Computed values

CaScHf2N4 (No. 74) by DFT-PBEsol => volume of the unit cell 381.3 Å³, number of atoms in the cell 32
pyroxene-type iron metagermanate by r²SCAN+U => conventional cell volume (Z = 8) 459.2 Å³, volume per atom 11.48 Å³